Calculations on AgPa3N4S2 (space group R3m) with DD-r2SCANH with spin-orbit coupling yield a computed electronic band gap of 2.32 eV.